Sr3Sb2O8 in R-3m (-2% biaxial strain in the (0001) plane) was studied in r2SCAN, where its calculated bandgap equals 3.37 eV.
hexagonal K2Mo9Se9 in No. 176 was studied in r2SCAN, where its volume equals 24.6 Å³/atom.
monoclinic La2NdCuAl2O9 in No. 15 was studied in r2SCAN, where its crystallographic density Dx equals 6.87 g/cm^3 and its energy relative to competing phases equals 14 meV/atom.
triclinic InSnBSe5 in No. 2 was studied in r2SCAN+rVV10, where its E_form equals -0.38 eV atom⁻¹.
monoclinic KSnO2 in No. 14 was studied in r2SCAN+rVV10, where its crystallographic density Dx equals 4.52 g/cm^3, its energy relative to competing phases equals 80 meV/atom and its cohesion energy equals 4.24 eV atom⁻¹.
The B 1s core level of Mg3BN3 in P4/mmm was studied in HSE06, where its core-level binding energy referenced to the VBM equals 189.74 eV.
monoclinic Y2ScHf2Ge4 in No. 14 was studied in r2SCAN, where its E_form equals -0.93 eV atom⁻¹.
monoclinic C22H18Br4O4 in No. 12 was studied in r2SCAN+SOC, where its valence-band spin splitting equals 0.00 meV, its VB spin-splitting coefficient α equals 0.00 eV Å, its energy separation of the spin-split conduction bands equals 0.00 meV and its spin-splitting parameter α of the conduction band equals 0.00 eV Å.
tetragonal LaRuGa5 in No. 123 was studied in r2SCAN, where its rigidity modulus equals 54.3 GPa, its elastic modulus equals 135 GPa, its Poisson's ratio equals 0.24, its crystallographic density Dx equals 7.15 g/cm^3, its hydrostatic bulk modulus equals 87.6 GPa and its AU equals 0.13.
triclinic C7H5NdO7S in No. 2 was studied in r2SCAN+rVV10 (remark: 4f levels left out), where its energy above the convex hull equals 161 meV/atom and its crystallographic density Dx equals 2.80 g/cm^3.
A dilute Zn dopant in monoclinic Pt11ZnGe24 in No. 10 was studied in r2SCAN (remark: with the Zn on Ge), where its dissolution energy of the dopant equals 0.49 eV, its dopant solution energy at the solubility limit equals 0.75 eV, its volume change per dopant atom equals 0.9 Å3 and its dopant–vacancy binding energy equals 0.58 eV.
rhombohedral AgRuO3 in No. 148 was studied in r2SCAN, where its relative change in cell parameter a (%) for a relative volume change of 1% equals 0.14 and its axial strain εc (%) at a volume strain of 1% equals 0.72.